Simulation summary

We ran DFT (PBE) on Co3TaLi4O8 (R-3m, #166) (remark: another spin order may be lower) and found that its magnetic moment is 10.00 μB per formula unit.

When Co2WNb (P-1, #2) is calculated with r2SCAN meta-GGA (remark: the magnetic order is undecided), the magnetic moment is 3.6 μB per formula unit.

When hexagonal Laves phase Ru2Gd is calculated with r2SCAN0, the magnetic moment is 5.59 μB per formula unit.

When TiCoO3 (R-3, #148) is calculated with BLYP (remark: in its own antiferromagnetic order), the magnetic moment is 0.00 μB per formula unit.

When Sc2LiCCl2 (P-3m1, #164) is calculated with r2SCAN meta-GGA, the magnetic moment is 0.00 μB per formula unit.

We ran BEEF-vdW on Fe3Co2Al3 (R3m) (remark: other calculations of this phase find no net moment) and found that its magnetic moment is 3.53 μB per formula unit.

When Sn2TiMnPr (I-4m2, #119) is calculated with PBEsol+SOC (remark: doubtful; another spin order may be lower), the magnetic moment is 4.01 μB per formula unit.

When Au7K4Ge2 (R-3m, #166) is calculated with DFT (PBE), the magnetic moment is 0.00 μB per formula unit.

We ran r2SCAN meta-GGA on MnGaSiN3 (Cc) (remark: the magnetic order is undecided) and found that its magnetic moment is 0.00 μB per formula unit.

When IrCoFeTi3 (I4/mmm, #139) is calculated with DFT-LDA (remark: another spin order may be lower), the magnetic moment is 1.40 μB per formula unit.

We ran r2SCAN+U on Co2Ba2O5 (Ama2, #40) and found that its magnetic moment is 0.00 μB per formula unit.

We ran r2SCAN+rVV10 on VAgFr2Se4 (Fddd, #70) and found that its magnetic moment is 0.00 μB per formula unit.

We ran AM05 on AlCuAuMn (F-43m, #216) and found that its magnetic moment is 3.63 μB per formula unit.

When VBN2 (C2/m, #12) is calculated with r2SCAN meta-GGA, the magnetic moment is 0.00 μB per formula unit.

When HfTl2Cl2F4 (I4/mmm, #139) is calculated with r2SCAN+rVV10, the magnetic moment is 0.00 μB per formula unit.

When WCuO4 (P-1, #2) is calculated with MS2 (remark: other calculations of this phase find no net moment), the magnetic moment is 1.00 μB per formula unit.

We ran DFT (PBE) on PdHf2 (I4/mmm, #139) and found that its magnetic moment is 0.00 μB per formula unit.

When Al2Cr3Ti3C4 (P-3m1, #164) is calculated with DFT (PBE) (remark: another spin order may be lower), the magnetic moment is 1.31 μB per formula unit.

When Fe13Ge3 (Pm-3m) is calculated with DFT-LDA, the magnetic moment is 25.87 μB per formula unit.

When Cd2Na2TeO6 (C2/m, #12) is calculated with r2SCAN+rVV10, the magnetic moment is 0.00 μB per formula unit.

When Fe3NiNa4O8 (C2/m, #12) is calculated with r2SCAN meta-GGA, the magnetic moment is 6.00 μB per formula unit.

We ran r2SCAN meta-GGA on SrGeF4 (Cmcm, #63) and found that its magnetic moment is 0.00 μB per formula unit.

When Ag5Au5Zn2 (C2/m) is calculated with r2SCAN meta-GGA, the magnetic moment is 0.00 μB per formula unit.

We ran r2SCAN meta-GGA on GaLuSr2O5 (Ima2, #46) and found that its magnetic moment is 0.00 μB per formula unit.

We ran LDA (VWN) on Sn2PtEuSi (I4mm, #107) (remark: another spin order may be lower) and found that its magnetic moment is 6.88 μB per formula unit.

We ran r2SCAN meta-GGA on AlCo2Ge2 (P-3m1, #164) and found that its magnetic moment is 0.00 μB per formula unit.

When Ba2MnSbO6 (Fm-3m) is calculated with DFT (PBE), the magnetic moment is 0.00 μB per formula unit.

When Ba2SnRuO6 (Fm-3m) is calculated with r2SCAN meta-GGA (remark: other calculations of this phase find no net moment), the magnetic moment is 2.07 μB per formula unit.

We ran r2SCAN meta-GGA on Sc6Cr2CN (Fm-3m) (remark: another spin order may be lower) and found that its magnetic moment is 11.28 μB per formula unit.

When Li3SF (R-3c, #167) is calculated with r2SCAN meta-GGA, the magnetic moment is 0.00 μB per formula unit.

When Cu2SiTe2Se (Imm2) is calculated with r2SCAN+rVV10, the magnetic moment is 0.00 μB per formula unit.

We ran r2SCAN+rVV10 on ZrLaTe3 (C2/m, #12) and found that its magnetic moment is 0.00 μB per formula unit.